DFT results

With r²SCAN+U, we obtain for MgTi$_{8}$O$_{16}$ (P1) an average Bader charge of Mg of 1.74 e, an average Bader charge of Ti of 2.30 e and an average Bader charge of O of -1.26 e. Calculations on Sc$_{3}$MgFe (Pmma) with DFT-r2SCAN yield an average Bader charge of Sc of 1.05 e and an average Bader charge of Fe of -2.61 e.